Crystal & Space group & Theory & Result \\
\hline
FeCo$_{7}$Rh$_{2}$ & P-1 & DFT-r2SCAN & convex hull distance ΔE$_{hull}$ 60 meV atom⁻¹; cohesive energy 4.86 eV atom⁻¹; density of states at the Fermi energy 0.72 per eV per atom; bare linear specific-heat coefficient γ$_{b}$ 17.0 mJ/(mol K²); D$_{calc}$ 9.52 g/cc \\
Mg2MoPt9 & P4/mmm & DFT-r2SCAN & convex hull distance ΔE$_{hull}$ 0.0 meV atom⁻¹; cohesive energy 5.55 eV atom⁻¹; density of states at the Fermi energy 0.70 per eV per atom; bare linear specific-heat coefficient γ$_{b}$ 19.7 mJ/(mol K²); D$_{calc}$ 17.33 g/cc; formation enthalpy with spin-orbit coupling -0.513 eV atom⁻¹ \\
CaLa$_{2}$ScSe$_{4}$ & P2/m & r²SCAN+rVV10 & convex hull distance ΔE$_{hull}$ 65 meV atom⁻¹; cohesive energy 5.33 eV atom⁻¹; density of states at the Fermi energy 0.50 per eV per atom; bare linear specific-heat coefficient γ$_{b}$ 9.44 mJ/(mol K²); D$_{calc}$ 5.57 g/cc \\
Tl$_{5}$Ca$_{3}$Cl$_{12}$ & P-62m & r²SCAN+rVV10 & convex hull distance ΔE$_{hull}$ 42 meV atom⁻¹; cohesive energy 3.60 eV atom⁻¹; density of states at the Fermi energy 0.26 per eV per atom; bare linear specific-heat coefficient γ$_{b}$ 12.4 mJ/(mol K²); D$_{calc}$ 4.62 g/cc; formation enthalpy with spin-orbit coupling -1.844 eV atom⁻¹ \\
LaRh$_{3}$As & I4mm & DFT-r2SCAN & convex hull distance ΔE$_{hull}$ 15 meV atom⁻¹; cohesive energy 5.41 eV atom⁻¹; density of states at the Fermi energy 0.54 per eV per atom; bare linear specific-heat coefficient γ$_{b}$ 6.40 mJ/(mol K²); D$_{calc}$ 9.53 g/cc \\
Y$_{5}$Ga$_{2}$Al & I4/mcm & DFT-r2SCAN & convex hull distance ΔE$_{hull}$ 0.0 meV atom⁻¹; cohesive energy 4.27 eV atom⁻¹; density of states at the Fermi energy 0.66 per eV per atom; bare linear specific-heat coefficient γ$_{b}$ 12.32 mJ/(mol K²); D$_{calc}$ 4.80 g/cc \\
La$_{20}$Cr$_{8}$C$_{12}$Te$_{7}$ & Fm-3m & DFT-r2SCAN & convex hull distance ΔE$_{hull}$ 0.0 meV atom⁻¹; cohesive energy 5.33 eV atom⁻¹; density of states at the Fermi energy 0.40 per eV per atom; bare linear specific-heat coefficient γ$_{b}$ 43.7 mJ/(mol K²); D$_{calc}$ 6.26 g/cc; formation enthalpy with spin-orbit coupling -0.780 eV atom⁻¹ \\
La$_{6}$FeCoSn$_{2}$ & I4mm & DFT-r2SCAN & convex hull distance ΔE$_{hull}$ 82 meV atom⁻¹; cohesive energy 4.36 eV atom⁻¹; density of states at the Fermi energy 0.58 per eV per atom; bare linear specific-heat coefficient γ$_{b}$ 13.6 mJ/(mol K²); D$_{calc}$ 6.76 g/cc; formation enthalpy with spin-orbit coupling -0.406 eV atom⁻¹ \\
LaFeAs$_{2}$ & Pmma & DFT-r2SCAN & convex hull distance ΔE$_{hull}$ 40 meV atom⁻¹; cohesive energy 4.52 eV atom⁻¹; density of states at the Fermi energy 0.34 per eV per atom; bare linear specific-heat coefficient γ$_{b}$ 3.24 mJ/(mol K²); D$_{calc}$ 6.76 g/cc \\
Co$_{4}$AmO$_{8}$ & C2/m & r²SCAN+U & convex hull distance ΔE$_{hull}$ 150 meV atom⁻¹; density of states at the Fermi energy 0.33 per eV per atom; bare linear specific-heat coefficient γ$_{b}$ 10.3 mJ/(mol K²); D$_{calc}$ 6.98 g/cc; formation enthalpy with spin-orbit coupling -1.550 eV atom⁻¹ \\
Fe2Zn & Cmcm & DFT-r2SCAN & convex hull distance ΔE$_{hull}$ 42 meV atom⁻¹; cohesive energy 3.57 eV atom⁻¹; density of states at the Fermi energy 0.42 per eV per atom; bare linear specific-heat coefficient γ$_{b}$ 2.94 mJ/(mol K²); D$_{calc}$ 8.07 g/cc \\
Ti$_{6}$AgBi & Amm2 & DFT-r2SCAN & convex hull distance ΔE$_{hull}$ 56 meV atom⁻¹; cohesive energy 4.21 eV atom⁻¹; density of states at the Fermi energy 0.72 per eV per atom; bare linear specific-heat coefficient γ$_{b}$ 13.52 mJ/(mol K²); D$_{calc}$ 6.91 g/cc; formation enthalpy with spin-orbit coupling -0.039 eV atom⁻¹ \\
LaZr$_{5}$ & P-6m2 & DFT-r2SCAN & convex hull distance ΔE$_{hull}$ 96 meV atom⁻¹; cohesive energy 5.30 eV atom⁻¹; density of states at the Fermi energy 0.93 per eV per atom; bare linear specific-heat coefficient γ$_{b}$ 13.14 mJ/(mol K²); D$_{calc}$ 6.56 g/cc \\
Zr$_{3}$FeZn$_{2}$ & P4/mmm & DFT-r2SCAN & convex hull distance ΔE$_{hull}$ 32 meV atom⁻¹; cohesive energy 4.35 eV atom⁻¹; density of states at the Fermi energy 0.58 per eV per atom; bare linear specific-heat coefficient γ$_{b}$ 8.16 mJ/(mol K²); D$_{calc}$ 7.16 g/cc \\
TiFe$_{3}$ & P4/mmm & DFT-r2SCAN & convex hull distance ΔE$_{hull}$ 43 meV atom⁻¹; cohesive energy 4.79 eV atom⁻¹; density of states at the Fermi energy 0.54 per eV per atom; bare linear specific-heat coefficient γ$_{b}$ 5.12 mJ/(mol K²); D$_{calc}$ 7.20 g/cc \\
Sr2RhIrIn4 & Amm2 & DFT-r2SCAN & convex hull distance ΔE$_{hull}$ 1 meV atom⁻¹; cohesive energy 3.78 eV atom⁻¹; density of states at the Fermi energy 0.49 per eV per atom; bare linear specific-heat coefficient γ$_{b}$ 9.12 mJ/(mol K²); D$_{calc}$ 7.98 g/cc; formation enthalpy with spin-orbit coupling -0.560 eV atom⁻¹ \\
La$_{6}$GaSn & P4/mmm & DFT-r2SCAN & convex hull distance ΔE$_{hull}$ 47 meV atom⁻¹; cohesive energy 4.14 eV atom⁻¹; density of states at the Fermi energy 1.16 per eV per atom; bare linear specific-heat coefficient γ$_{b}$ 21.92 mJ/(mol K²); D$_{calc}$ 6.79 g/cc; formation enthalpy with spin-orbit coupling -0.431 eV atom⁻¹ \\
NbMo$_{2}$Si$_{6}$ & C222 & DFT-r2SCAN & convex hull distance ΔE$_{hull}$ 32 meV atom⁻¹; cohesive energy 5.54 eV atom⁻¹; density of states at the Fermi energy 0.25 per eV per atom; bare linear specific-heat coefficient γ$_{b}$ 5.31 mJ/(mol K²); D$_{calc}$ 6.11 g/cc \\
Mg$_{8}$Pt$_{2}$Bi$_{3}$ & Cmmm & DFT-r2SCAN & convex hull distance ΔE$_{hull}$ 109 meV atom⁻¹; cohesive energy 2.86 eV atom⁻¹; density of states at the Fermi energy 0.23 per eV per atom; bare linear specific-heat coefficient γ$_{b}$ 7.0 mJ/(mol K²); D$_{calc}$ 6.60 g/cc; formation enthalpy with spin-orbit coupling -0.386 eV atom⁻¹ \\
Pd$_{3}$CuAl$_{2}$ & P4/mmm & DFT-r2SCAN & convex hull distance ΔE$_{hull}$ 30 meV atom⁻¹; cohesive energy 4.60 eV atom⁻¹; density of states at the Fermi energy 0.35 per eV per atom; bare linear specific-heat coefficient γ$_{b}$ 4.92 mJ/(mol K²); D$_{calc}$ 8.75 g/cc \\
Ti3Ni2Cu & Cmmm & DFT-r2SCAN & convex hull distance ΔE$_{hull}$ 74 meV atom⁻¹; cohesive energy 4.78 eV atom⁻¹; density of states at the Fermi energy 1.03 per eV per atom; bare linear specific-heat coefficient γ$_{b}$ 14.58 mJ/(mol K²); D$_{calc}$ 6.54 g/cc \\
La$_{2}$Pd$_{3}$CuSi$_{4}$ & P-4m2 & DFT-r2SCAN & convex hull distance ΔE$_{hull}$ 31 meV atom⁻¹; cohesive energy 5.11 eV atom⁻¹; density of states at the Fermi energy 0.38 per eV per atom; bare linear specific-heat coefficient γ$_{b}$ 9.0 mJ/(mol K²); D$_{calc}$ 7.09 g/cc \\
Rh3In2Sn2 & R-3m & DFT-r2SCAN & convex hull distance ΔE$_{hull}$ 13 meV atom⁻¹; cohesive energy 4.42 eV atom⁻¹; density of states at the Fermi energy 0.25 per eV per atom; bare linear specific-heat coefficient γ$_{b}$ 4.13 mJ/(mol K²); D$_{calc}$ 9.99 g/cc; formation enthalpy with spin-orbit coupling -0.471 eV atom⁻¹ \\
Ru$_{4}$Pt$_{3}$ & I4/mmm & DFT-r2SCAN & convex hull distance ΔE$_{hull}$ 1 meV atom⁻¹; cohesive energy 6.06 eV atom⁻¹; density of states at the Fermi energy 0.75 per eV per atom; bare linear specific-heat coefficient γ$_{b}$ 12.39 mJ/(mol K²); D$_{calc}$ 16.45 g/cc; formation enthalpy with spin-orbit coupling -0.026 eV atom⁻¹ \\